DFT results

Rh$_{2}$CdMg$_{3}$ (Cmmm) by PBEsol+DMFT → Sommerfeld coefficient 7.386 mJ/(mol K²)
Ge$_{2}$SeS (Pmc2$_{1}$) by r2SCAN+rVV10 → C$_{V}$ at 50 K 34.4 J/(mol K), C$_{V}$ at 100 K 65.6 J/(mol K), C$_{V}$ at 200 K 88.0 J/(mol K), C$_{V}$ at 298 K 94.0 J/(mol K), C$_{V}$ at 600 K 98.4 J/(mol K), C$_{V}$ at 1000 K 99.2 J/(mol K)
Sc4MgPt5 (P4/mmm) by DFT (r2SCAN) → E above hull 10 meV atom⁻¹, cohesive energy 5.86 eV/atom, electronic DOS g(E$_{F}$) 0.46 per eV per atom, unenhanced Sommerfeld coefficient γ 10.8 mJ/(mol K²), volumetric mass density 11.32 g cm⁻³, spin-orbit-corrected formation energy per atom -1.206 eV/atom
PrBO3 (Pnma) by DFT (r2SCAN) → C$_{V}$ at 50 K 13.5 J/(mol K), C$_{V}$ at 100 K 38.0 J/(mol K), C$_{V}$ at 200 K 66.5 J/(mol K), C$_{V}$ at 298 K 82.5 J/(mol K), C$_{V}$ at 600 K 106.5 J/(mol K), C$_{V}$ at 1000 K 117.0 J/(mol K)